Computed values

B1 CdO was studied in PBEsol, where its unit cell volume equals 102.9 Å³, its number of formula units Z equals 4 and its volume per atom equals 12.87 Å³.

hcp Cu was studied in MEAM (force field), where its unit cell volume (2 atoms) equals 23.61 Å³.

Within SOGGA, trigonal In₂GaAl₃As₆ (space group P3m1, No. 156) is found to have a unit cell volume of 292.1 Å³ and a number of atoms in the cell of 12.

tetragonal Ag₂HgI₄ (space group P4̄2m, No. 111) was studied in GFN1-xTB (tight binding), where its unit cell volume equals 269.1 Å³ and its number of formula units Z equals 1.

Within r²SCAN0, 1T-ZrSe₂ (space group P3̄m1, No. 164) is found to have a unit cell volume (3 atoms) of 80.61 Å³ and a volume per atom of 26.87 Å³.

Within r²SCAN, orthorhombic CsCaAcTe₃ (space group Cmcm, No. 63) is found to have a unit cell volume (24 atoms) of 1114 Å³.

body-centered cubic Li was studied in PBEsol, where its unit cell volume (2 atoms) equals 40.50 Å³.

Within r²SCAN, MgPd2 (space group Pnma) is found to have a unit cell volume (Z = 4) of 183.5 Å³.

Within PBEsol, anatase-type ZrO₂ is found to have a unit cell volume (Z = 4) of 170.3 Å³.

cubic Ta₃Ru (space group Pm3̄n, No. 223) was studied in LAK, where its unit cell volume (Z = 2) equals 140.9 Å³ and its volume per atom equals 17.62 Å³.

Within r²SCAN, orthorhombic TaCrN₂ (space group Imm2, No. 44) is found to have a unit cell volume of 76.38 Å³ and a number of formula units Z of 2.

Within r²SCAN, Rb2PtH3Br3 (space group P31m) is found to have a unit cell volume (Z = 1) of 224.6 Å³.

tetragonal MoOF₄ (space group I4, No. 79) was studied in r²SCAN+D4, where its unit cell volume (12 atoms) equals 164.4 Å³ and its volume per atom equals 13.70 Å³.

Within r²SCAN, tetragonal SrNiN (space group P4₂/mmc, No. 131) is found to have a unit cell volume (Z = 2) of 99.24 Å³.

Within r²SCAN, monoclinic TlCuCrS₃ (space group P2₁/m, No. 11) is found to have a unit cell volume (Z = 2) of 243.5 Å³.

rhombohedral PdSi₆As₂ (space group R3̄m, No. 166) was studied in r²SCAN, where its unit cell volume (hexagonal axes) equals 545.7 Å³ and its number of formula units Z equals 3.

tetragonal CaBeAl₂B (space group I4mm, No. 107) was studied in r²SCAN, where its unit cell volume equals 147.0 Å³ and its number of formula units Z equals 2.

WC-type MoP was studied in PBEsol, where its unit cell volume equals 28.24 Å³ and its number of atoms in the cell equals 2.

rhombohedral Sr₄Bi₂Te₃I₂ (space group R3̄m, No. 166) was studied in optB86b-vdW, where its unit cell volume (hexagonal axes, 33 atoms) equals 1290 Å³ and its volume per atom equals 39.09 Å³.

delafossite PdCoO2 (space group R-3m) was studied in r²SCAN, where its unit cell volume (hexagonal axes, 12 atoms) equals 123.2 Å³ and its volume per atom equals 10.27 Å³.

Within r²SCAN, Ru3Ir (space group Fm-3m) is found to have a unit cell volume of 233.1 Å³ and a number of formula units Z of 4.

cubic NiAlIn (space group F4̄3m, No. 216) was studied in PBEsol, where its unit cell volume (Z = 4) equals 204.7 Å³.

Within SevenNet-l3i5 (machine-learned potential), tetragonal SrAuO₂ (space group P4/mmm, No. 123) is found to have a unit cell volume (4 atoms) of 63.35 Å³.

Within r²SCAN, trigonal Cs₈LaFe (space group P3̄m1, No. 164) is found to have a unit cell volume (20 atoms) of 1719 Å³.

Within PBE+U, TlPbV2F9 (space group C2/c) is found to have a unit cell volume (52 atoms) of 803.9 Å³.

fergusonite LaNbO₄ was studied in r²SCAN+rVV10, where its unit cell volume (Z = 4) equals 330.5 Å³.

LiHgIr2Te4 (space group P-3m1) was studied in r²SCAN, where its unit cell volume equals 199.4 Å³, its number of formula units Z equals 1 and its volume per atom equals 24.93 Å³.

Within r²SCAN, trigonal MgHfZrCN₂ (space group P3m1, No. 156) is found to have a unit cell volume (Z = 1) of 71.22 Å³.

tetragonal La₅Zn₂Bi (space group I4/mcm, No. 140) was studied in r²SCAN, where its unit cell volume (Z = 4) equals 1007 Å³.

Within r²SCAN+rVV10, cubic BaSn (space group Pm3̄m, No. 221) is found to have a unit cell volume of 74.58 Å³ and a number of atoms in the cell of 2.

trigonal ErAgP₂Se₆ (space group P3̄1c, No. 163) was studied in r²SCAN+rVV10, where its unit cell volume equals 503.2 Å³ and its number of atoms in the cell equals 20.

InBiTe2 (space group R3m) was studied in PBEsol, where its unit cell volume (hexagonal axes) equals 397.8 Å³, its number of formula units Z equals 3 and its volume per atom equals 33.15 Å³.